crystal	symmetry	case	method	surface χ (semilocal DFT) [eV]	VBM depth below vacuum (semi-local functional) [eV]	measured
CdSe	P63mc, #186	(11-20) facet	r2SCAN+rVV10	4.97	6.00	CdSe (hexagonal, P63mc): surface electron affinity = 4.95 eV; CdSe (wurtzite, P63mc): surface ionisation energy = 6.62 eV (photothreshold)
GaZnAsS	R3m, #160	(11-20) facet	r2SCAN+rVV10	3.75	5.30	-
Cd5OS4	I-4m2, #119	(100) facet	r2SCAN+rVV10	5.05	6.24	-